monoclinic TaNbGaC (Pm, No. 6) (1/1 SL) was studied in PBEsol, where its V/N equals 14.1 Å³/atom.
Within r2SCAN with spin–orbit coupling, Mn3Rh4Ge (I4/mmm) is found to have a dimensionless magnetic hardness (κ) of 0.42, a theoretical limit of the magnetic energy product (BH)_max of 366 kJ/m³ and a spin magnetization μ₀M of 1.41 T.
Within r2SCAN, triclinic La13Zn2 (P-1, No. 2) is found to have an unscreened plasma frequency of 1.61 eV, a vF,rms of 1.70 ×10⁵ m/s, a ρ0 × λ of 34.9 ×10⁻¹⁶ Ω m², a smallest intraband plasma frequency of 1.41 eV, a maximum plasma energy ħω_p of 1.78 eV and a ρλ product along the best axis of 29.3 ×10⁻¹⁶ Ω m².
orthorhombic ordered Ta0.5Nb0.5N (Pmma, No. 51) was studied in PBEsol+DMFT, where its maximum long-time d-shell magnetic moment in the paramagnetic phase equals 0.000 μ_B, its largest instantaneous d-shell moment m_inst equals 1.566 μ_B and its mass enhancement m*/m equals 1.038.
orthorhombic Sr2PtH6 (Cmce, No. 64) was studied in r2SCAN, where its electron DOS mass mde equals 1.3 m₀, its effective DOS Nc (T = 300 K) equals 3.6e+19 cm⁻³, its ΔE to next CB equals 0.00 eV, its mh* equals 0.31 m₀, its density-of-states mass md* for holes equals 7.8 m₀ and its NV (300 K) equals 5.5e+20 cm⁻³.
SrV(AsO4)2 (C2/m) was studied in r2SCAN+U, where its 46 component of the elastic stiffness tensor in Voigt notation equals -15.6 GPa.
Within r2SCAN+rVV10, monoclinic Tl2CeTmSe4 (P2/m, No. 10) (remark: 4f levels left out) is found to have a theoretical electronic band gap of 0.88 eV.
Within HSE06, rhombohedral CeMn2SnO6 (R3, No. 146) is found to have a magnitude of the largest Mn magnetic moment within atomic spheres of 4.17 μ_B.